Computed values

Within r²SCAN + spin-orbit coupling, electrons in the conduction band of K$_{2}$Al$_{2}$O$_{3}$F$_{2}$ (C2/m) is found to have a Seebeck coefficient at 600 K (doping 1e+18 per cm³) of -494 μV/K, a Seebeck coefficient at 600 K (doping 1e+19 per cm³) of -299 μV/K and a Seebeck coefficient at 600 K (doping 1e+20 per cm³) of -124 μV/K.

Within vdW-DF-cx, CdNSe2S (P-1) (remark: doubtful: it includes the strain energy of another functional's geometry) is found to have an energy of mixing from CdNSe3 and CdNS3 in the R-3 structure of -7.591 meV/atom.

Within HSE06 + spin-orbit coupling, scandium copper silicide (ScCuSi) (P$\bar{6}$2m) is found to have a undoped Seebeck coefficient with scattering by density of states (300 K) of -7 μV/K, a undoped Seebeck coefficient with scattering by density of states (600 K) of -13 μV/K and a undoped Seebeck coefficient with scattering by density of states (900 K) of -11 μV/K.

Within r²SCAN+rVV10, Cs$_{2}$OsO$_{2}$Cl$_{4}$ (I4/mmm) is found to have an electrons per atom (filled shells, Cl 3p) of 5.5 and a band centre from the valence band top (filled shells, Cl 3p) of -2.34 eV.

Within r2SCAN, the (110) surface of TiFeRhAl intermetallic (F$\bar{4}$3m) (top layer TiFeRhAl, then TiFeRhAl) is found to have a tensile surface stress averaged over directions of 2.7 N/m.

Within HSE06, Mg$_\text{Ti}$ in anatase TiO$_{2}$ (remark: the host may rearrange around Mg_Ti(+1)) is found to have a transition level above valence band (+1/0) of 0.79 eV and a transition level below conduction band (+1/0) of 2.86 eV.

Within r2SCAN, La2MgZr (P4/mmm) is found to have a resistivity times mean free path along worst axis of 18.5 ×10⁻¹⁶ Ω m².

Within r2SCAN, CuAmOSe (P4/nmm) is found to have an interband ε2 (0.5 eV) of 15, an interband ε2 (0.75 eV) of 7.2, an interband ε2 (1 eV) of 4.0, an interband ε2 (1.25 eV) of 2.9, an interband ε2 (1.5 eV) of 2.2 and an interband ε2 (2 eV) of 0.96.

SiAsTe$_{3}$ (R$\bar{3}$) was studied in r²SCAN+rVV10, where its electron effective mass equals 0.19 m_e.

Sc5Ir6Al (Immm) was studied in r2SCAN, where its elastic constant (C44) equals 98.8 GPa, its elastic constant (C55) equals 83.4 GPa and its elastic constant (C66) equals 97.7 GPa.

titanium cobalt silicide (TiCoSi) (Pnma) was studied in PBEsol, where its elastic Debye temperature equals 606.9 K.

AgHIBr (R3m) was studied in r²SCAN+rVV10, where its energy above hull equals 86 meV/atom, its cohesive energy equals 2.29 eV/atom, its density equals 4.39 g/cm³ and its formation energy with spin-orbit coupling equals -0.172 eV/atom.